| Crystal | Symmetry | Method | Result |
|---|---|---|---|
| GaY4SbN | Cmcm | DFT (r2SCAN) | plasma frequency ωp 1.91 eV; root-mean-square Fermi velocity 2.43 ×10⁵ m/s; interconnect figure of merit ρλ 35.3 ×10⁻¹⁶ Ω m²; ħω_p,min 1.73 eV; ωp,max 2.05 eV; ρ × λ (best axis) 30.1 ×10⁻¹⁶ Ω m² |
| Pd20U3Si6 | Fm-3m | DFT (r2SCAN) | plasma frequency ωp 1.32 eV; root-mean-square Fermi velocity 1.91 ×10⁵ m/s; interconnect figure of merit ρλ 60.2 ×10⁻¹⁶ Ω m² |
| Sn4Pt3IrSr2 | P-4m2 | DFT (r2SCAN) | plasma frequency ωp 4.10 eV; root-mean-square Fermi velocity 5.21 ×10⁵ m/s; interconnect figure of merit ρλ 16.2 ×10⁻¹⁶ Ω m²; ħω_p,min 1.90 eV; ωp,max 4.84 eV; ρ × λ (best axis) 11.6 ×10⁻¹⁶ Ω m² |
| AuNiY2 | Amm2 | DFT (r2SCAN) | plasma frequency ωp 4.10 eV; root-mean-square Fermi velocity 4.92 ×10⁵ m/s; interconnect figure of merit ρλ 15.4 ×10⁻¹⁶ Ω m²; ħω_p,min 3.18 eV; ωp,max 4.59 eV; ρ × λ (best axis) 12.5 ×10⁻¹⁶ Ω m² |
| Ti5Ni4Zn | P4/mmm | DFT (r2SCAN) | plasma frequency ωp 4.07 eV; root-mean-square Fermi velocity 3.27 ×10⁵ m/s; interconnect figure of merit ρλ 10.6 ×10⁻¹⁶ Ω m²; ħω_p,min 2.01 eV; ωp,max 4.78 eV; ρ × λ (best axis) 7.74 ×10⁻¹⁶ Ω m² |
| Rh4Pt3 | Imm2 | DFT (r2SCAN) | plasma frequency ωp 6.22 eV; root-mean-square Fermi velocity 3.80 ×10⁵ m/s; interconnect figure of merit ρλ 5.31 ×10⁻¹⁶ Ω m²; ħω_p,min 5.70 eV; ωp,max 6.97 eV; ρ × λ (best axis) 4.19 ×10⁻¹⁶ Ω m² |
| Fe4CaSr3O12 | P4/mmm | r2SCAN+U | plasma frequency ωp 3.36 eV; root-mean-square Fermi velocity 6.90 ×10⁵ m/s; interconnect figure of merit ρλ 31.1 ×10⁻¹⁶ Ω m²; ħω_p,min 3.35 eV; ωp,max 3.36 eV; ρ × λ (best axis) 31.0 ×10⁻¹⁶ Ω m² |
| Zn3CaBa2Ge4 | P-4m2 | DFT (r2SCAN) | plasma frequency ωp 3.81 eV; root-mean-square Fermi velocity 6.22 ×10⁵ m/s; interconnect figure of merit ρλ 25.6 ×10⁻¹⁶ Ω m²; ħω_p,min 1.02 eV; ωp,max 4.61 eV; ρ × λ (best axis) 17.8 ×10⁻¹⁶ Ω m² |
| PtIrCa6 | P-31c | DFT (r2SCAN) | plasma frequency ωp 2.25 eV; root-mean-square Fermi velocity 3.55 ×10⁵ m/s; interconnect figure of merit ρλ 36.3 ×10⁻¹⁶ Ω m²; ħω_p,min 2.24 eV; ωp,max 2.27 eV; ρ × λ (best axis) 35.8 ×10⁻¹⁶ Ω m² |
| Ag5Co2La4 | P2/m | DFT (r2SCAN) | plasma frequency ωp 2.58 eV; root-mean-square Fermi velocity 2.91 ×10⁵ m/s; interconnect figure of merit ρλ 24.3 ×10⁻¹⁶ Ω m²; ħω_p,min 2.21 eV; ωp,max 2.96 eV; ρ × λ (best axis) 19.6 ×10⁻¹⁶ Ω m² |
| Cr3VAs4 | P2/m | DFT (r2SCAN) | plasma frequency ωp 2.78 eV; root-mean-square Fermi velocity 3.54 ×10⁵ m/s; interconnect figure of merit ρλ 31.5 ×10⁻¹⁶ Ω m²; ħω_p,min 2.63 eV; ωp,max 2.87 eV; ρ × λ (best axis) 28.4 ×10⁻¹⁶ Ω m² |
| Sn3Ir4ScSr2 | P-4m2 | DFT (r2SCAN) | plasma frequency ωp 3.13 eV; root-mean-square Fermi velocity 4.47 ×10⁵ m/s; interconnect figure of merit ρλ 22.9 ×10⁻¹⁶ Ω m²; ħω_p,min 2.42 eV; ωp,max 3.43 eV; ρ × λ (best axis) 19.0 ×10⁻¹⁶ Ω m² |